Computed values

When AlGa3P2AsSb [Pmm2, orthorhombic] is calculated with PBEsol+D3(BJ)-ATM+SOC (remark: doubtful), the CBM effective mass is 0.16 m0. We ran r2SCAN on KH5 [Imm2] and found that its CBM effective mass is 0.55 m0. When C2N2O6Se2 [C2/c, monoclinic] (using the C2N2O6S2 cell parameters) is calculated with r2SCAN+D3(BJ), the CBM effective mass is 0.85 m0. We ran r2SCAN on InThNS2 [P4/nmm, tetragonal] and found that its CBM effective mass is 0.91 m0. When K2ReI2Cl4 [I4/mmm, tetragonal] is calculated with r2SCAN+rVV10, the CBM effective mass is 5.90 m0. When corundum-type indium sesquioxide (sheared by +2.25% between the [0001] and [1-100] axes) is calculated with GLLB-SC (remark: doubtful: the differences between the cells may be largely numerical noise or rounding), the CBM effective mass is 0.23 m0. Experimentally, unstrained In2O3 (Ia-3) has an electron mass of 0.3 m_e (density-of-states). When AlSbSiSe [P3m1, trigonal] is calculated with rev-vdW-DF2 (remark: doubtful: two programs disagree under rev-vdW-DF2), the CBM effective mass is 0.16 m0. We ran r2SCAN+U on Sr2LuCrO6 [C2/m] and found that its CBM effective mass is 1.50 m0. We ran r2SCAN on KCu3F8 [C2/m, monoclinic] and found that its CBM effective mass is 2.10 m0. We ran r2SCAN+rVV10 on GdOBr [P4/nmm] and found that its CBM effective mass is 3.70 m0. When MnO(SO4) [C2/c, monoclinic] is calculated with r2SCAN+U, the CBM effective mass is 15.00 m0. We ran HSEsol on Mg2AsBiO6 [R3, rhombohedral] (using the Mg2ScBiO6 cell parameters) and found that its CBM effective mass is 0.71 m0. We ran mBEEF on Ca6SnSe2S6 [Fm-3m, cubic] and found that its CBM effective mass is 0.43 m0. When AsN9 [R-3, rhombohedral] is calculated with r2SCAN+rVV10, the CBM effective mass is 5.82 m0. We ran PBEsol on AlIn3Ga2As2P4 [C2, monoclinic] and found that its CBM effective mass is 0.07 m0. When GaSiO3 [P-31m, trigonal] is calculated with HSE06, the CBM effective mass is 0.38 m0. When BiScOS2 [P4/nmm, tetragonal] is calculated with MS0, the CBM effective mass is 0.51 m0. We ran r2SCAN+rVV10 on SrSe2 [C2/c, monoclinic] and found that its CBM effective mass is 0.22 m0. When Ga5AlSb6 [R3, rhombohedral] is calculated with r2SCAN, the CBM effective mass is 0.05 m0. When Sn3GeSi10 [R3m, rhombohedral] is calculated with r2SCAN (remark: doubtful: the gap is so narrow that the bands may be inverted), the CBM effective mass is 0.31 m0. We ran r2SCAN on CeMgPN [R-3m, rhombohedral] and found that its CBM effective mass is 14.00 m0. When Pb2HfSnO6 [P4/mmm, tetragonal] is calculated with MGGAC, the CBM effective mass is 0.29 m0. We ran r2SCAN+rVV10 on CdInPSe [R3m, rhombohedral] and found that its CBM effective mass is 0.09 m0. When CsVCl6 [F-43m, cubic] is calculated with PBEsol, the CBM effective mass is 2.21 m0.